r²SCAN+rVV10 with HSE06 band edges predicts that a cubic InP(110)/hexagonal Ba4Ta2O9(10-10) junction has a ΔE_v (InP relative to Ba4Ta2O9) of 1.08 eV and a ΔE_c (InP relative to Ba4Ta2O9) of -3.13 eV.
r²SCAN+rVV10 with HSE06 band edges gives a cubic SiGe(110)/trigonal CaMg2Sb2(0001) junction a ΔE_v (SiGe relative to CaMg2Sb2) of 0.227 eV and a ΔE_c (SiGe relative to CaMg2Sb2) of 0.0605 eV.
r²SCAN+rVV10 with HSE06 band edges gives a trigonal MgCl2(0001)/rhombohedral Sb2Te3(0001) junction a ΔE_v (MgCl2 relative to Sb2Te3) of -4.22 eV and a ΔE_c (MgCl2 relative to Sb2Te3) of 2.57 eV.
r²SCAN+rVV10 with HSE06 band edges predicts that Fm-3m KBr(100) on R-3c RhF3(10-14) has a ΔE_v (KBr relative to RhF3) of -0.629 eV and a ΔE_c (KBr relative to RhF3) of 1.68 eV.